At the r2SCAN meta-GGA level, ScZr2Al (P4/mmm) shows a unit-cell volume of 83.92 Å³ and a number of atoms in the cell of 4.
At the PBEsol+U level, ordered Cd$_{0.5}$Zn$_{0.5}$Se (R3m) shows a unit-cell volume (hexagonal axes, 12 atoms) of 302.7 Å³.
According to MACE-MPA-0 (machine-learned potential), Ba2ScSbO6 (Fm-3m) has a unit-cell volume (Z = 4) of 572.6 Å³.
At the r2SCAN meta-GGA level, Mg1 Ta1 (Cmme) shows a unit-cell volume of 468.2 Å³ and a number of atoms in the cell of 24.